Calculated properties

- C₃OY₈ in R3̄m, no. 166: r²SCAN+rVV10 interstitial electron count per f.u. 2.21
- Sr4PS2 in Cmcm: r²SCAN+rVV10 interstitial electron count per f.u. 0.31